Simulation summary

Sr2Cu3O5 (space group Immm) by GW (G0W0@r2SCAN) -> quasiparticle weight at valence top 0.64, quasiparticle weight at conduction bottom 0.63
Ba$_2$Cu$_2$CoO$_2$S$_2$ (space group I4/mmm) by GW (G0W0@r2SCAN) -> quasiparticle weight at valence top 0.71, quasiparticle weight at conduction bottom 0.65
Al11O15N (space group P1) by GW (G0W0@r2SCAN) -> quasiparticle weight at valence top 0.82, quasiparticle weight at conduction bottom 0.86
Ba$_2$CuF$_6$ (space group I4/mmm) by GW (G0W0@r2SCAN) -> quasiparticle weight at valence top 0.66, quasiparticle weight at conduction bottom 0.62
Cu$_6$TaVS$_8$ (space group P$\bar{4}$m2) by GW (G0W0@r2SCAN) -> quasiparticle weight at valence top 0.71, quasiparticle weight at conduction bottom 0.70
Ba(O2)3 (space group C2/c) by GW (G0W0@r2SCAN) -> quasiparticle weight at valence top 0.59, quasiparticle weight at conduction bottom 0.57
ordered Hf$_{0.875}$Zr$_{0.125}$O$_2$ (space group P$\bar{1}$) by GW (G0W0@r2SCAN) -> quasiparticle weight at valence top 0.78, quasiparticle weight at conduction bottom 0.83, calculated band gap with spin-orbit coupling 6.04 eV